crystal & space group & system & method & result \\
\hline
Mg2GeO4 & Imma & oxygen vacancy, Wyckoff site 8i, x = 0.22, y = 0.25, z = 0.0 & DD-RSH-CAM & (+1/+2) CTL above the VBM 4.84 eV; (+1/+2) CTL below the CBM 2.07 eV; (0/+1) CTL above the VBM 4.89 eV; (0/+1) CTL below the CBM 2.03 eV; (-1/0) CTL above the VBM 6.63 eV; (-1/0) CTL below the CBM 0.28 eV \\
RbK2BAs2 & C2/c & - & r²SCAN+rVV10 & volume 31.6 Å^3/atom \\